First-principles data

According to DFT (r2SCAN), ZrNi6Ge6 (P6/mmm) has a Zr-site V_zz of -4.96 ×10²¹ V/m², an asymmetry parameter of the electric field gradient at Zr of 0.00, a Zr NQCC (absolute value) of 21.1 MHz, a max. NQR freq. (Zr) of 6.33 MHz, a Ni-site V_zz of 2.46 ×10²¹ V/m² and an asymmetry parameter of the electric field gradient at Ni of 0.73.
According to DFT (r2SCAN), Sc4Rh2InGa (R-3m) has a Rh-site V_zz of -0.01 ×10²¹ V/m², an In-site V_zz of -1.04 ×10²¹ V/m², an asymmetry parameter of the electric field gradient at In of 0.00, an In NQCC (absolute value) of 19.4 MHz, a max. NQR freq. (In) of 3.23 MHz and a Ga-site V_zz of 0.48 ×10²¹ V/m².
According to r2SCAN+rVV10, SrCdCl4 (I41/a) has a Sr-site V_zz of -0.51 ×10²¹ V/m², an asymmetry parameter of the electric field gradient at Sr of 0.00, a Sr NQCC (absolute value) of 3.73 MHz, a max. NQR freq. (Sr) of 0.622 MHz, a Cd-site V_zz of 4.41 ×10²¹ V/m² and an asymmetry parameter of the electric field gradient at Cd of 0.00.
At the DFT (r2SCAN) level, hexagonal Al5O7(OH) (P63mc) shows a H-site V_zz of 3.60 ×10²¹ V/m², an asymmetry parameter of the electric field gradient at H of 0.00, a H NQCC (absolute value) of 0.249 MHz and a max. NQR freq. (H) of 0.187 MHz.
At the DFT (r2SCAN) level, tetragonal CaRh2Ge2 (I4/mmm) shows a Ge-site V_zz of 4.42 ×10²¹ V/m², an asymmetry parameter of the electric field gradient at Ge of 0.00, a Ge NQCC (absolute value) of 20.9 MHz and a max. NQR freq. (Ge) of 3.49 MHz.
According to DFT (r2SCAN), orthorhombic ZrPd6Au5 (Cmmm) has a Zr-site V_zz of -1.43 ×10²¹ V/m², a Zr NQCC (absolute value) of 6.09 MHz and a max. NQR freq. (Zr) of 1.82 MHz.
At the DFT (r2SCAN) level, tetragonal Ir2VGa (I4/mmm) shows a V-site V_zz of 3.58 ×10²¹ V/m², an asymmetry parameter of the electric field gradient at V of 0.00, a V NQCC (absolute value) of 4.50 MHz, a max. NQR freq. (V) of 0.964 MHz, a Ga-site V_zz of 1.13 ×10²¹ V/m² and an asymmetry parameter of the electric field gradient at Ga of 0.00.
At the DFT (r2SCAN) level, Na3NpHf2N6 (C2/m) shows a Hf-site V_zz of 19.3 ×10²¹ V/m², an asymmetry parameter of the electric field gradient at Hf of 0.00, a Hf NQCC (absolute value) of 1574 MHz and a max. NQR freq. (Hf) of 337 MHz.
At the DFT (r2SCAN) level, tetragonal V4Mo3Cr (P4/mmm) shows a Cr-site V_zz of -1.21 ×10²¹ V/m², an asymmetry parameter of the electric field gradient at Cr of 0.00, a Cr NQCC (absolute value) of 4.39 MHz and a max. NQR freq. (Cr) of 2.19 MHz.
At the r2SCAN+rVV10 level, monoclinic Ba6Se3SCl2 (C2/m) shows a S-site V_zz of -0.97 ×10²¹ V/m², an asymmetry parameter of the electric field gradient at S of 0.01, a S NQCC (absolute value) of 1.63 MHz, a max. NQR freq. (S) of 0.814 MHz, a Cl-site V_zz of -0.73 ×10²¹ V/m² and an asymmetry parameter of the electric field gradient at Cl of 0.06.
According to DFT (r2SCAN), triclinic MgHgP2O7 (P-1) has a Mg-site V_zz of 0.49 ×10²¹ V/m², an asymmetry parameter of the electric field gradient at Mg of 0.48, a Mg NQCC (absolute value) of 2.37 MHz and a max. NQR freq. (Mg) of 0.681 MHz.
At the DFT (r2SCAN) level, tetragonal CaFeCoGe2 (I-4m2) shows a Ca-site V_zz of -1.32 ×10²¹ V/m², an asymmetry parameter of the electric field gradient at Ca of 0.00, a Ca NQCC (absolute value) of 1.31 MHz, a max. NQR freq. (Ca) of 0.280 MHz, a Fe-site V_zz of -2.54 ×10²¹ V/m² and an asymmetry parameter of the electric field gradient at Fe of 0.00.
According to DFT (r2SCAN), ScZr2Cu (Immm) has a Sc-site V_zz of 2.44 ×10²¹ V/m², an asymmetry parameter of the electric field gradient at Sc of 0.97, a Sc NQCC (absolute value) of 13.0 MHz, a max. NQR freq. (Sc) of 2.51 MHz, a Zr-site V_zz of 9.74 ×10²¹ V/m² and an asymmetry parameter of the electric field gradient at Zr of 0.06.
According to DFT (r2SCAN), TiV2Se4 (Fdd2) has a Ti-site V_zz of -3.62 ×10²¹ V/m², an asymmetry parameter of the electric field gradient at Ti of 0.52, a Ti NQCC (absolute value) of 21.6 MHz, a max. NQR freq. (Ti) of 4.50 MHz, a V-site V_zz of -1.60 ×10²¹ V/m² and an asymmetry parameter of the electric field gradient at V of 0.74.
According to DFT (r2SCAN), Hf3Au4Si2 (P-62m) has a Hf-site V_zz of 5.05 ×10²¹ V/m², a Hf NQCC (absolute value) of 412 MHz, a max. NQR freq. (Hf) of 83.4 MHz and an asymmetry parameter of the electric field gradient at Si of 0.00.
According to DFT (r2SCAN), glauberite Na2Ca(SO4)2 has a Na-site V_zz of 0.62 ×10²¹ V/m², an asymmetry parameter of the electric field gradient at Na of 0.93, a Na NQCC (absolute value) of 1.55 MHz, a max. NQR freq. (Na) of 0.879 MHz, a Ca-site V_zz of 2.20 ×10²¹ V/m² and an asymmetry parameter of the electric field gradient at Ca of 0.49.